Sn4Ir2Ca3 [C2/m, No. 12] was studied in r2SCAN, where its ε″ (interband, 3 eV) equals 11 and its ε″ (interband, 5 eV) equals 6.8.

Within LDA, InCd2CuSe4 [Cm, No. 8] is found to have a mean atomic volume of 25.5 Å3/atom.

TmN [Fm-3m] was studied in r2SCAN, where its G-modulus equals 149 GPa, its E equals 354 GPa, its Poisson's ratio equals 0.19, its density equals 11.1 g/cc, its bulk modulus equals 188 GPa and its universal anisotropy factor AU equals 0.00. In experiments on it, the density is 10.84 g/cm³ (cubic, theoretical (fully dense) density).

Within r2SCAN+rVV10 and HSE06, TlCu(CO3)(OH) [P6_3/m, No. 176] is found to have a frequency of the most intense IR-active phonon of 1359 cm⁻¹, an infrared intensity IIR of the strongest IR-active phonon of 1857 km/mol, a total infrared absorption intensity of 5166 km/mol and a highest infrared-active longitudinal optical mode frequency of 3765 cm⁻¹.

Interstitial Te in AgCuAl2Te4 [I-4] (in the growth that favours it most) was studied in r2SCAN+rVV10 with HSE06 band edges (remark: further charges may be stable), where its formation energy (EF = Eg/2) equals 2.09 eV.

P-type carriers in Nb2SrO6 [C2/m, No. 12] was studied in HSE06 with spin–orbit coupling, where its largest ratio of power factor to scattering time at room temperature equals 24 ×10¹⁰ W/(m K² s), its largest ratio of power factor to scattering time at 600 K equals 36 ×10¹⁰ W/(m K² s) and its largest ratio of power factor to scattering time at 900 K equals 39 ×10¹⁰ W/(m K² s).

Al2RhTi3C [Fd-3m, No. 227] was studied in r2SCAN, where its mean atomic volume equals 13.8 Å3/atom.

Within HSE06, In2Bi2SO5 [P1, No. 1] is found to have a calculated VBM–CBM gap of 2.46 eV.

Within r2SCAN, NpAlAcO6 [P312, No. 149] is found to have a magnitude of the Np spin magnetic moment with spin-orbit coupling of 0.94 μ_B and a net spin moment with SOC of 0.94 μB per formula unit.

Within r2SCAN, GaRu2Y2 [Immm, No. 71] is found to have a reflectance at 450 nm of 52 %, a reflectance at 550 nm of 52 %, a reflectance at 633 nm of 49 % and a reflectance at 650 nm of 49 %.

Mg3BiSb [P21/m] was studied in r2SCAN+rVV10, where its calculated direct gap Eg^dir equals 0.64 eV and its calculated band gap with SOC equals 0.35 eV.

A neutral vacant Ag site (2-fold site) in Ag3SbF12 [P-1, No. 2] (32-atom cell) was studied in r2SCANh, where its calculated maximum bandgap in the neighbourhood of the Fermi energy equals 1.061 eV, its calculated gap between the highest occupied and lowest unoccupied levels equals 1.061 eV, its M_tot per cell equals 1 μ_B and its largest atomic spin magnetic moment equals 0.646 μ_B.